Calculated properties

* SrSm3Mn4O12 (Pm), double counting: fixed, bands: pbesol, kelvin: 600: PBEsol+DMFT at 600 K with a fixed double counting (remark: 4f levels left out) proportion of states on the magnetic ions at the poorer edge of the DMFT band gap, defined as 0 if the gap is absent or set by a broad band 0.00 %
* Ti-Co-Pd compound TiCoPd<sub>2</sub> (#123), double counting: fixed, bands: r2scan, kelvin: 600: r2SCAN+DMFT at 600 K with a fixed double counting proportion of states on the magnetic ions at the poorer edge of the DMFT band gap, defined as 0 if the gap is absent or set by a broad band 0.00 %
* calcium tantalum oxide Ca<sub>3</sub>Ta<sub>5</sub>O<sub>15</sub> (#127): PBEsol+DMFT at 600 K proportion of states on the magnetic ions at the poorer edge of the DMFT band gap, defined as 0 if the gap is absent or set by a broad band 0.00 %
* V<sub>5</sub>Ge<sub>3</sub>B (#193): PBEsol+DMFT at 600 K with a fixed double counting proportion of states on the magnetic ions at the poorer edge of the DMFT band gap, defined as 0 if the gap is absent or set by a broad band 0.00 %
* Mn-Ru compound MnRu<sub>3</sub> (#194), double counting: fixed, bands: pbesol, kelvin: 300: PBEsol+DMFT at 300 K with a fixed double counting proportion of states on the magnetic ions at the poorer edge of the DMFT band gap, defined as 0 if the gap is absent or set by a broad band 0.00 %
* hafnium niobium boride HfNb<sub>2</sub>B<sub>4</sub> (#71): r2SCAN+DMFT at 600 K with a fixed double counting proportion of states on the magnetic ions at the poorer edge of the DMFT band gap, defined as 0 if the gap is absent or set by a broad band 0.00 %
* scandium vanadium nitride ScVN<sub>2</sub> (#141), double counting: following, bands: pbesol, kelvin: 600: PBEsol+DMFT at 600 K proportion of states on the magnetic ions at the poorer edge of the DMFT band gap, defined as 0 if the gap is absent or set by a broad band 0.00 %
* hafnium titanium carbide Hf<sub>3</sub>TiC<sub>4</sub> (#221): r2SCAN+DMFT at 600 K with a fixed double counting proportion of states on the magnetic ions at the poorer edge of the DMFT band gap, defined as 0 if the gap is absent or set by a broad band 0.00 %
* Y-Co-Cu compound YCo<sub>3</sub>Cu<sub>2</sub> (#191), double counting: fixed, bands: r2scan, kelvin: 600: r2SCAN+DMFT at 600 K with a fixed double counting proportion of states on the magnetic ions at the poorer edge of the DMFT band gap, defined as 0 if the gap is absent or set by a broad band 0.00 %
* technetium manganese boride TcMn<sub>2</sub>B (#82), double counting: fixed, bands: pbesol, kelvin: 600: PBEsol+DMFT at 600 K with a fixed double counting proportion of states on the magnetic ions at the poorer edge of the DMFT band gap, defined as 0 if the gap is absent or set by a broad band 0.00 %
* Zr-Pd-Al compound Zr<sub>6</sub>Pd<sub>7</sub>Al<sub>16</sub> (#225), u: 2.0, j: 0.7, double counting: fixed, bands: pbesol, kelvin: 600: PBEsol+DMFT at 600 K with U = 2 eV, J = 0.7 eV and a fixed double counting proportion of states on the magnetic ions at the poorer edge of the DMFT band gap, defined as 0 if the gap is absent or set by a broad band 0.00 %
* titanium nickel germanide TiNiGe (#62): r2SCAN+DMFT at 600 K with a fixed double counting proportion of states on the magnetic ions at the poorer edge of the DMFT band gap, defined as 0 if the gap is absent or set by a broad band 0.00 %
* Zr-Ti-Fe compound ZrTiFe<sub>4</sub> (#216), double counting: fixed, bands: pbesol, kelvin: 300: PBEsol+DMFT at 300 K with a fixed double counting proportion of states on the magnetic ions at the poorer edge of the DMFT band gap, defined as 0 if the gap is absent or set by a broad band 0.00 %
* vanadium manganese iron carbide VMn<sub>4</sub>FeC<sub>2</sub> (#2), double counting: fixed, bands: pbesol, kelvin: 600: PBEsol+DMFT at 600 K with a fixed double counting proportion of states on the magnetic ions at the poorer edge of the DMFT band gap, defined as 0 if the gap is absent or set by a broad band 0.00 %
* NiGaS2 (P-3m1), double counting: fixed, bands: pbesol, kelvin: 600: PBEsol+DMFT at 600 K with a fixed double counting proportion of states on the magnetic ions at the poorer edge of the DMFT band gap, defined as 0 if the gap is absent or set by a broad band 0.00 %
* AlV3S6 (P-1), double counting: fixed, bands: pbesol, kelvin: 600: PBEsol+DMFT at 600 K with a fixed double counting proportion of states on the magnetic ions at the poorer edge of the DMFT band gap, defined as 0 if the gap is absent or set by a broad band 0.00 %